First-principles data

Crystal  Theory  Remark  Static relative permittivity
As–Te–Se glass (35 at.% As, 60 at.% Te and 5 at.% Se)  r2SCAN  a learned potential made the glass  26.320